First-principles data

Q: What does DFT (r2SCAN) give for Zr5Rh6In (space group Immm)?
A: The energy above the convex hull is 59 meV/atom, the cohesive energy (E_coh) is 6.10 eV atom⁻¹, the total density of states (TDOS) at EF is 0.67 per eV per atom, the bare electronic specific heat coefficient γ is 19.0 mJ/(mol K²) and the density ρ is 9.39 g cm⁻³.